We ran PBE on rhombohedral BO$_3$Tl [No. 167] and found that its unit cell volume (hexagonal axes, 30 atoms) is 360.6 Å³. We ran rev-vdW-DF2 on orthorhombic O$_{21}$Se$_6$Sr$_4$V$_2$ [No. 43] and found that its unit cell volume is 3915 Å³ and its number of formula units Z is 8.